Computed values

crystal  symmetry  system  method  dilatation ΔV/V [%]
BaAgAlF6  P312  3 GPa  r2SCAN meta-GGA  -5.034
SbGaSe2Te  R3m  at 4 GPa  r2SCAN+D3(BJ)  -7.979
YVO4  I41/amd  at 1.5 GPa  r2SCAN meta-GGA  -1.043
IrNiSi  P4/nmm  3 GPa  r2SCAN meta-GGA  -1.171
ScGaN2  P3m1  3 GPa  GGA-PBEsol  -1.848
CaFe2C2  I4/mmm  4 GPa  r2SCAN meta-GGA  -2.902
Ba2CdWO6  I4/m  2 GPa  HSE06 hybrid DFT  -1.463